1. cubic Ni3Sb (Pm-3m): r²SCAN unscreened free-electron (Drude) plasma energy 4.20 eV, lowest plasmon energy ħω_pl 16.76 eV, plasmonic quality factor −ε1/ε2 at 633 nm 0.47, solar absorptance αs (opaque) 41 %, luminous transmittance T_lum for a 10 nm thin film 28 %, interband ε2 averaged over 800–2500 nm 33
2. triclinic C6H6Cl2HgN2O (P-1): r2SCAN+rVV10 per-atom electron population of the occupied N(2p) states 3.4, barycentre of the filled part of the N 2p band referenced to the valence band edge Ev -4.32 eV, per-atom electron population of the occupied H(1s) states 0.6, barycentre of the filled part of the H 1s band referenced to the valence band edge Ev -5.88 eV, per-atom electron population of the occupied Cl(3p) states 5.6, barycentre of the filled part of the Cl 3p band referenced to the valence band edge Ev -1.32 eV
3. beta-Cs2I4O11, sulfur dopant on an oxygen site (SO), site 4e at 0.4 0.03 0.61: r2SCAN with HSE06 band edges (remark: further charges may be stable) ZPL (e⁻ capture at q = +2) 2.53 eV, classical ΔEb for nonradiative electron capture at charge +2 0.02 eV
4. monoclinic RbBSe3 (P21/c), fluorine dopant on a selenium site (FSe), site 4e at 0.04 0.69 0.86, in the growth that favours it most: r2SCAN+rVV10 with HSE06 band edges ΔEf(q = +1) with the Fermi energy at the VBM 0.65 eV, ΔEf(q = 0) with the Fermi energy at the VBM 1.56 eV, ΔEf(q = -1) with the Fermi energy at the VBM 2.48 eV